Computed values

| crystal | symmetry | method | optical absorption per unit volume of a small spherical particle in water between 400 and 700 nm [μm²/μm³] | optical absorption per unit volume of a small spherical particle in water between 700 and 1350 nm [μm²/μm³] |
|---|---|---|---|---|
| Ru3HfSc2 | P-3m1 | r2SCAN | 12 | 10 |
| Ir5Sc6Ge | Immm | r2SCAN | 22 | 4.0 |